Simulation summary

PET-OMat-S (machine-learned potential) predicts that IrRhPd (P-3m1) has a c44 of 80.87 GPa, a VRH Poisson's ratio of 0.297, a polycrystalline longitudinal sound velocity of 4.984 km/s, a transverse elastic wave velocity in the polycrystal of 2.678 km/s and a Debye temperature from elastic wave velocities of 364.4 K. hybrid DFT (HSE06) gives the V(Mg) defect in clinoenstatite (MgSiO3) (P2_1/c, no. 14) (site 4e at 0.24 0.01 0.46) a zero-phonon line (ZPL) for electron capture at q = -1 of 4.89 eV, a lattice relaxation energy for electron capture by the -1 charge state of 1.45 eV, an average vibrational quantum for electron capture by a centre of charge -1 of 86 meV, a lower-bound Huang-Rhys factor for capture of an electron by the defect with charge -1 of 16.9, a classical barrier for nonradiative electron capture in the -1 charge state of 2.05 eV and a free-to-bound emission peak (radiative electron capture, initial q = -1) of 3.45 eV. DFT (r2SCAN) gives Mg2Pd9Au (P4/mmm, no. 123) an elastic stiffness C11 of 188 GPa, an elastic stiffness C12 of 140 GPa, an elastic stiffness C13 of 137 GPa, an elastic stiffness C33 of 188 GPa, an elastic stiffness C44 of 69.8 GPa and an elastic stiffness C66 of 70.1 GPa. DFT (r2SCAN) gives Hf2Rh2BiSb (Pm, no. 6) a mean atomic volume of 21.1 A^3/atom. DFT (r2SCAN) gives NiSbF (Pmn2_1, no. 31) an incompressibility of 58 GPa. DFT (r2SCAN) predicts that PrCuGe2 (Cmcm) has a modulus of elasticity in shear of 46 GPa and an elastic modulus of 119 GPa. DFT (r2SCAN) gives YIrPdGe2 (I-4m2, no. 119) a principal component of the electric field gradient at the yttrium site of -1.93 ×10²¹ V/m², an asymmetry parameter of the electric field gradient at Y of 0.00, a principal component of the electric field gradient at the palladium site of 2.90 ×10²¹ V/m², an asymmetry parameter of the electric field gradient at Pd of 0.00, a Pd NQCC (absolute value) of 46.2 MHz and a highest zero-field quadrupole resonance frequency of the Pd nuclei of 13.9 MHz. r2SCAN + spin-orbit coupling predicts that holes in the valence band of CaCO3-IIIb has a thermopower at 600 K for a doping level of 1e+18 cm⁻³ of 760 μV/K, a thermopower at 600 K for a doping level of 1e+19 cm⁻³ of 562 μV/K, a thermopower at 600 K for a doping level of 1e+20 cm⁻³ of 364 μV/K and a thermopower at 600 K for a doping level of 1e+21 cm⁻³ of 168 μV/K. In the lab, W2C (P-3m1) shows a formation enthalpy of -26.4 kJ/mol, or -0.0912 eV/atom (298 K). LAK predicts that anti-CdI2-type W2C has a ΔHf of 0.12 eV atom⁻¹. LDA against the same mixture gives Ti2NiB3 (Cmcm, no. 63) (compare: mixture) a ΔE_LDA vs. competing-phase mixture of 30 meV per atom. r2SCAN+rVV10 gives Rb4PdPtAs2 (C2/m, no. 12) a Fermi-level density of states g(EF) in the presence of SOC of 0.27 per eV per atom. r2SCAN+rVV10 predicts that ZnAl2Te2Se2 (C2, no. 5) (at 600 K) has a frequency below which phonons contribute 50% of κL of 39 cm^-1 and a frequency below which phonons contribute 90% of κL of 78 cm^-1. hybrid DFT (HSE06) predicts that O on S's site in Y3ONS2 (C2/m) (site 4i at 0.22 0 0.15) has a (+1/0) level relative to the valence band maximum of 0.30 eV and a (+1/0) level's depth below the conduction band minimum of 2.93 eV. DFT (r2SCAN) gives Pd2PtGe4 (C2/m, no. 12) a ΔHf of -0.32 eV atom⁻¹. r2SCAN+rVV10 gives AgInGeS4 (I-4, no. 82) a Wulff-averaged surface energy of 0.61 J/m^2, a Wulff area ratio A_{hkl}/A_total for the dominant form of 28 %, a flatness of the equilibrium crystal habit of 1.647, an elongation of the equilibrium crystal habit of 1, a Wadell sphericity of the Wulff polyhedron of 0.91 and a formation energy E_f of 5 nm NPs of -0.368 eV atom⁻¹. r2SCAN+D4 gives GeSe2 (Ibam, no. 72) a total magnetic moment per atom of 0.00 μ_B/atom. DFT (r2SCAN) predicts that Pd4CuAs2 (P4/mmm, no. 123) has a hyperbolic window width of 0.00 eV and an average interband ε₂ between 800 and 2500 nm of 30. r2SCAN+rVV10 with HSE06 band edges predicts that the Mg(Cu) defect in La3CuSnSe7 (P6_3, no. 173) has a (+1/0) level relative to the valence band maximum of 2.15 eV and a (+1/0) level's depth below the conduction band minimum of 0.03 eV. DFT (r2SCAN) gives Pd3B on Ga2AsSb(110) an interface energy E_int of -0.09 J/m^2. hybrid DFT (HSE06) gives the Ge(Li) defect in Li2GeO3 (Cmc2_1, no. 36) a (+3/+1) level relative to the valence band maximum of 2.43 eV and a (+3/+1) level's depth below the conduction band minimum of 3.24 eV. hybrid DFT (HSE06) gives CaUS3 (Pnma) a theoretical band gap of 1.81 eV. HSE06 + spin-orbit coupling predicts that electrons in the conduction band of BaSn2 (P-3m1, no. 164) has a thermopower at 600 K for a doping level of 1e+18 cm⁻³ of 28 μV/K, a thermopower at 600 K for a doping level of 1e+19 cm⁻³ of 13 μV/K, a thermopower at 600 K for a doping level of 1e+20 cm⁻³ of -111 μV/K and a thermopower at 600 K for a doping level of 1e+21 cm⁻³ of -75 μV/K. DFT (r2SCAN) gives SiP2O7 (P6_3/m, no. 176) a spontaneous polarization Ps of 0.0 μC/cm². r2SCAN with hybrid band edges gives Si0.8In0.2O1.16N0.5 on GaN (remark: a learned potential made the glass; this method failed a lab check: barrier for electrons) a conduction band offset (insulator relative to the semiconductor) of 1.518 eV. r2SCAN+U predicts that V2O3F3 (P1, no. 1) has an elastic stiffness C11 of 80.0 GPa, an elastic stiffness C12 of -35.7 GPa, an elastic stiffness C13 of 14.5 GPa, an elastic stiffness C22 of 83.9 GPa, an elastic stiffness C23 of 27.2 GPa and an elastic stiffness C33 of 131 GPa. DFT (r2SCAN) predicts that NbPt9Zn2 (P4/mmm, no. 123) has a density of states at the Fermi level of 0.66 per eV per atom. DFT (r2SCAN) predicts that glassy 74.2HfO2–14.5Nb2O5–11.3Al2O3 (mol%) (remark: a learned potential made the glass) has an ε(0) of 19.235. DFT (r2SCAN) predicts that BiScO3 (P2_1/c, no. 14) has an incompressibility of 82 GPa. r2SCAN+rVV10 gives Y2C3Sb (Cm, no. 8) a total magnetic moment per atom of 0.00 μ_B/atom. DFT (r2SCAN) gives RhPt3Ga2 (Pmc2_1, no. 26) a ΔHf of -0.56 eV atom⁻¹. r2SCAN+U predicts that KMnScF6 (P-31c, no. 163) has a principal component of the electric field gradient at the potassium site of -0.43 ×10²¹ V/m², an asymmetry parameter of the electric field gradient at K of 0.00, a K NQCC (absolute value) of 0.628 MHz, a highest zero-field quadrupole resonance frequency of the K nuclei of 0.314 MHz, a principal component of the electric field gradient at the manganese site of 1.95 ×10²¹ V/m² and an asymmetry parameter of the electric field gradient at Mn of 0.00. PBEsol + spin-orbit coupling gives LaRh2Sn2 (P4/nmm, no. 129) an ωp of 3.8 eV, a r.m.s. band velocity at the Fermi level of 0.42 ×10⁶ m/s, a ħω_ln of 8.7 meV, a coupling-weighted RMS phonon energy of 12 meV, an electron-phonon coupling constant λ times mean square phonon energy of 84 meV² and a median phonon energy weighted by α²F(ω)/ω of 8.3 meV.